r2SCAN+rVV10 gives orthorhombic NH₄ScF₄ (No. 62) a N–H nearest-neighbor distance of 1.02 Å, a H–F nearest-neighbor distance of 1.76 Å and a Sc–F nearest-neighbor distance of 1.99 Å. r2SCAN+rVV10 predicts that monoclinic C₆H₆CdCl₂N₄ (No. 14) has a N–H nearest-neighbor distance of 1.02 Å, a C–H nearest-neighbor distance of 1.07 Å, a C–N nearest-neighbor distance of 1.33 Å, a H–Cl nearest-neighbor distance of 2.13 Å and a Cd–N nearest-neighbor distance of 2.33 Å.